DFT results

| Compound | Symmetry | Functional | Remark | Result |
|---|---|---|---|---|
| AuBeCuSe4Si | I-4, No. 82 | SCAN | - | unit cell volume (16 atoms) 332.8 Å³ |
| wurtzite cadmium telluride | P6_3mc, No. 186 | Stillinger-Weber (force field) | - | cell volume 135.9 Å³; number of atoms in the cell 4; volume per atom 33.98 Å³ |
| Ba2Bi2OSe4 | Pnma, No. 62 | r²SCAN | - | cell volume 1099 Å³; number of formula units Z 4 |
| SrRuOF4 | C2/c | r²SCAN | - | unit cell volume 440.4 Å³; number of formula units Z 4; volume per atom 15.73 Å³ |
| Ta2Co2AlAs | Fdd2 | r²SCAN | - | unit cell volume (Z = 8) 734.2 Å³ |
| β-Ge3N4 | P63/m | GGA-PBEsol | - | cell volume 173.0 Å³; number of formula units Z 2; volume per atom 12.36 Å³ |
| BaSr5SSe3Te2 | Cm | GGA-PBEsol | - | volume of the unit cell 770.8 Å³; number of atoms in the cell 24 |
| CaPtSiSn2 | I4mm, No. 107 | HISS | - | cell volume V (Z = 2) 222.6 Å³ |
| KIrSe2 | P-3m1 | TM | - | unit-cell volume 91.23 Å³; number of atoms in the cell 4; volume per atom 22.81 Å³ |
| LaPPd | P6_3/mmc, No. 194 | r2SCAN+rVV10 | - | volume of the conventional unit cell (Z = 2) 125.3 Å³ |
| ScIn2AlN4 | P-42m | r²SCAN | - | unit-cell volume 110.7 Å³; number of atoms in the cell 8; volume per atom 13.84 Å³ |
| BiGaInSb | R3m, No. 160 | r²SCAN | - | volume of the conventional unit cell (hexagonal axes, 48 atoms) 1623 Å³ |
| C2CuK | P4/mmm, No. 123 | r²SCAN | - | unit cell volume (Z = 1) 89.04 Å³ |
| potassium triiodide | C2/m, No. 12 | GGA-PBE | - | unit cell volume (Z = 6) 1635 Å³ |
| BiCaPd | F-43m, No. 216 | GGA-PBE | - | cell volume V (Z = 4) 316.4 Å³ |
| Hf2NaO6Sc | I-42m, No. 121 | GGA-PBE | - | volume of the conventional unit cell 253.4 Å³; number of atoms in the cell 20; volume per atom 12.67 Å³ |
| CrSb2Zr5 | I4/mcm, No. 140 | GGA-PBE | - | cell volume V 688.3 Å³; number of atoms in the cell 32; volume per atom 21.51 Å³ |
| rhodium dioxide | P4_2/mnm, No. 136 | GGA-PBEsol | - | volume of the unit cell (6 atoms) 61.39 Å³; volume per atom 10.23 Å³ |
| CaIr2As2 | I4/mmm | r²SCAN | - | unit cell volume 190.4 Å³; number of atoms in the cell 10 |
| CN3Nb2Ta2 | P3m1, No. 156 | GGA-PBE | - | unit-cell volume (Z = 1) 86.79 Å³ |
| BaO6SrW2 | P4/mmm, No. 123 | PET-OMat-S (machine-learned potential) | - | volume of the conventional unit cell (10 atoms) 142.2 Å³ |
| zinc-blende cadmium sulfide | F-43m, No. 216 | r²SCAN | - | volume of the unit cell 204.1 Å³; number of atoms in the cell 8 |
| boron nitride | P-6m2, No. 187 | rev-vdW-DF2 | - | cell volume 35.36 Å³; number of formula units Z 2 |
| AlO3V | C2/m, No. 12 | SevenNet-0 (machine-learned potential) | - | unit-cell volume (20 atoms) 200.8 Å³; volume per atom 10.04 Å³ |
| Ag2In2SSeTe2 | C2, No. 5 | r²SCAN | - | cell volume V (16 atoms) 478.7 Å³ |
| CaMg3Nb5 | P3m1, No. 156 | r²SCAN | - | unit cell volume 184.3 Å³; number of formula units Z 1; volume per atom 20.48 Å³ |
| AgCu2Ni | R-3m, No. 166 | MACE-MPA-0 (machine-learned potential) | - | cell volume V (hexagonal axes, 12 atoms) 160.4 Å³ |
| HfSb4SrZn4 | P2/m, No. 10 | MACE-MPA-0 (machine-learned potential) | doubtful: it relaxed to a cell whose proportions differ from the given one's by over 8% | cell volume 245.0 Å³; number of formula units Z 1 |
| AlCo2Si | Fm-3m, No. 225 | r²SCAN | - | volume of the conventional unit cell 172.8 Å³; number of atoms in the cell 16 |
| Co3CuNi2 | Amm2, No. 38 | r²SCAN | - | unit cell volume (12 atoms) 129.2 Å³ |
| STeZn2 | P3m1, No. 156 | PET-OMat-S (machine-learned potential) | - | unit cell volume 99.24 Å³; number of atoms in the cell 4 |
| O2SnZn | P4/nmm, No. 129 | PET-MAD-S 1.6+D3(BJ) (machine-learned potential) | - | cell volume 115.7 Å³; number of atoms in the cell 8; volume per atom 14.47 Å³ |